Calculated properties

tetragonal ZrRh2Zn (P4/mmm, #123) by r2SCAN → nearest neighbours (Rh–Zn) 2.68 Å, nearest neighbours (Zr–Rh) 2.76 Å
monoclinic TiSnSe2Te2 (P2/m, #10) by rVV10 → lowest optical phonon at the zone centre (negative if imaginary) 39.97 cm⁻¹
Tl2UTe2O8 (P-1) by r2SCAN → electrons per atom (filled shells, Tl 6s) 1.8, band centre from the valence band top (filled shells, Tl 6s) -2.83 eV, electrons per atom (filled shells, Tl 6p) 0.6, band centre from the valence band top (filled shells, Tl 6p) -2.55 eV, electrons per atom (filled shells, U 6d) 1.7, band centre from the valence band top (filled shells, U 6d) -3.78 eV
tetragonal BaPr2MnS5 (I4/mcm, #140) by r2SCAN → field gradient Vzz (Ba) -3.48 ×10²¹ V/m², field gradient's asymmetry (Ba) 0.00, quadrupole coupling size (Ba) 19.8 MHz, highest NQR line (Ba) 9.92 MHz, field gradient Vzz (Mn) -3.60 ×10²¹ V/m², field gradient's asymmetry (Mn) 0.00
orthorhombic BaCa3S4 (Cmmm, #65), chemically ordered, Imma by PBEsol → energy relative to the Cmmm order 0.001 meV/atom
Nb4GeC3 (P63/mmc) by r2SCAN → width of hyperbolic range 0.00 eV, mean interband ε2 from 800 to 2500 nm 40
CaMnGe (P4/nmm) by r2SCAN → thermal expansion at 300 K (a) 14.6 ppm/K, thermal expansion at 300 K (b) 14.6 ppm/K, thermal expansion at 300 K (c) 13.1 ppm/K
tetragonal MgCd4S5 (I-4, #82) by r2SCAN+rVV10 and r2SCAN → mean longitudinal polar phonon 38 meV
Co2NiGa3 (P4/mmm), (110) surface, 7.9 Å film by r2SCAN+rVV10 → density of states within about 0.2 eV of the Fermi level 0.422 states/eV per atom, spin polarisation near the Fermi level -28.11 %, largest spin moment on one atom 1.246 μB
orthorhombic BaSn5 (Immm, #71) by r2SCAN → electrons per atom (filled shells, Ba 5p) 6.0, band centre from the Fermi level (filled shells, Ba 5p) -13.84 eV, electrons per atom (filled shells, Sn 5s) 1.6, band centre from the Fermi level (filled shells, Sn 5s) -6.89 eV, electrons per atom (filled shells, Sn 5p) 2.6, band centre from the Fermi level (filled shells, Sn 5p) -2.72 eV
cubic Ge3Bi4 (P-43m, #215), under 2 GPa pressure by r2SCAN → volume 31 Å³ per atom
NaAgZnSnS4 (I-4) by r2SCAN → lowest optical phonon at the zone centre (negative if imaginary) 47.76 cm⁻¹, mean electronic relative permittivity 5.346, long-wavelength refractive index (mean over directions) 2.312